DFT results

Ti₂ReB₂ (P4/mbm, #127) | DFT-PBE | net moment: 0.00 μB/formula unit